Simulation summary

We ran DFT-r2SCAN on CdLi₂Si (F-43m) and found that its bulk modulus is 53 GPa.
When SnS grown at 600 °C (anion share 0.7) with Na at a doping level of 10^20.2 cm⁻³ is calculated with HSE (33% exact exchange) defect energies in mass action, the log10 of the free hole concentration p in cm⁻³ is 20.20, the log10 of the solubility limit in cm⁻³ is 20.08 and the chemical potential excess over saturation is 0.0512 eV.